According to HSEsol, Ca2MgSe3 [I4/mmm] has a total spin moment of 0.00 μB/formula unit.
At the r²SCAN level, SbBr3 [R3c] shows a magnetic moment per formula unit of 0.00 μB.
At the optB86b-vdW level, Mo2Co5Rh [Amm2] (remark: other calculations of this phase find no net moment) shows a magnetic moment of 1.63 μB/formula unit.
According to PBEsol, Zr4CrCN4 [I4mm] (remark: doubtful; another spin order may be lower) has a magnetic moment of 2.86 μB/formula unit.
According to r2SCAN+U, NiMnCr2O6 [R3] has a total spin moment per formula unit of 7.0 μB.
At the r2SCAN+U level, FeVMoO7 [P-1] shows a total spin moment of 0.00 μB per formula unit.
According to rev-vdW-DF2, Ge2BrCl7 [R3m] has a magnetic moment of 0.00 μB per formula unit.
At the r²SCAN level, SrLa2GaHf5Se3S10 [C2/m] shows a total magnetic moment of 0.00 μB/formula unit.
According to TM, CsGdO2 [P63/mmc] (remark: other calculations of this phase find no net moment) has a net moment per formula unit of 7.0 μB.
At the PBE level, RbCaF3 [Pm-3m] shows a total spin moment per formula unit of 0.00 μB.
At the r²SCAN level, NaLaTi2O6 [R32] shows a magnetic moment of 0.00 μB per formula unit.
At the PBEsol level, Co3Ni7 [C2/m] shows a net magnetic moment per f.u. of 9.56 μB.